Computed values

[r2SCAN meta-GGA] ScTi₃N₄ (Pm-3m), spin-orbit: if heavy: phonon-limited resistivity at 300 K along the best direction in r2SCAN, with any correction for spin-orbit coupling = 18.77 μΩ cm, ratio of the highest to the lowest resistivity by direction in r2SCAN, with any correction for spin-orbit coupling = 1.00, phonon-limited resistivity at 77 K by Ziman's formula in r2SCAN, with any correction for spin-orbit coupling = 1.52 μΩ cm, rise of the phonon-limited resistivity with temperature at 300 K in r2SCAN, with any correction for spin-orbit coupling = 0.433 % per K, Drude lifetime of the electrons at 300 K in r2SCAN, with any correction for spin-orbit coupling = 5.6 fs, plasma energy in r2SCAN, with any correction for spin-orbit coupling = 6.79 eV